Computed values

r2SCAN run on Sc2Hf3Ge4 (Pnma), (010) surface finished: vacuum work function = 4.81 eV
r2SCAN run on In₄PtSr (Cmcm, orthorhombic), (100) surface plane, outermost layer In4PtSr, subsurface In4PtSr finished: vacuum work function = 3.87 eV
HSE06 run on CCrMoSi₂Y₂ (Cm, monoclinic), (010) surface plane, 7.4 Å thick finished: vacuum work function = 3.76 eV
r2SCAN run on NiPt₄ (I4/m, tetragonal), (121) surface plane finished: vacuum work function = 5.46 eV
r2SCAN run on SrTiIr (P4/nmm), (100) surface, 8.6 Å film finished: vacuum work function = 2.98 eV
LDA run on Ge₂NbTi₂ (P4/mbm, tetragonal), (100) surface plane, 6.8 Å thick finished: vacuum work function = 4.32 eV
r2SCAN run on As₂BaCuNi (I4̄m2, tetragonal), (103) surface plane, outermost layer Ni, subsurface As finished: vacuum work function = 3.67 eV
r2SCAN run on AlNTi₂ (R3̄m, rhombohedral), (101̄4) surface plane, outermost layer Ti, subsurface AlN finished: vacuum work function = 3.74 eV
r2SCAN run on B₄Co₂Mo (Immm, orthorhombic), (011) surface plane, outermost layer B, subsurface B and Co finished: vacuum work function = 5.18 eV
r2SCAN run on Heusler BiPd₂Y, (100) surface plane, outermost layer YBi, subsurface 2 Pd finished: vacuum work function = 2.96 eV
HISS run on CoNi₂Pd (I4̄m2, tetragonal), (100) surface plane, 5.4 Å thick (remark: doubtful: the run may have ended in a false, metastable or unconverged electronic or spin state) finished: vacuum work function = 4.17 eV
r2SCAN run on Ag₃F₈Pd (R3̄m, rhombohedral), (0001) surface plane, outermost layer 3 F, subsurface F finished: vacuum work function = 6.92 eV
r2SCAN run on C₃Hf₂Ti₂ (C2/m, monoclinic), (100) surface plane, outermost layer a half-occupied layer of C, subsurface Hf finished: vacuum work function = 4.87 eV
r2SCAN run on CuSi₂Ti₂ (C2/m, monoclinic), (001) surface plane finished: vacuum work function = 4.84 eV
r2SCAN run on inverse perovskite CInSc₃, (111) surface plane, outermost layer C, subsurface Sc₃In finished: vacuum work function = 4.66 eV
MS0 run on MoSe₄Ta, neutral antisite Ta on the Mo sublattice (Ta(Mo)) in a sheet, 36-atom supercell finished: vacuum work function = 5.58 eV
r2SCAN run on gamma′-GaNi₃, (110) surface plane, outermost layer 2 Ni, subsurface NiGa finished: vacuum work function = 4.29 eV
HSE06 run on Ag₄AuPd (C2/m, monoclinic), (010) surface plane, 6.1 Å thick (remark: doubtful) finished: vacuum work function = 4.31 eV
r2SCAN run on Ge₃LaTa (P6₃/mmc, hexagonal), (101̄1) surface plane, outermost layer a half-occupied layer of Ge, subsurface Ge finished: vacuum work function = 4.28 eV
r2SCAN run on Ga₃Mn₅ (P6₃/mcm, hexagonal), (101̄1) surface plane finished: vacuum work function = 4.46 eV
r2SCAN run on C₂CoTa₄ (Cmcm, orthorhombic), (130) surface plane finished: vacuum work function = 4.42 eV
r2SCAN run on CdPb₃Y₂ (Cmmm, orthorhombic), (010) surface plane finished: vacuum work function = 3.48 eV
r2SCAN run on MnFe3Si4 (R3), (11-20) surface, ending in half a plane of Si over FeSi finished: vacuum work function = 4.69 eV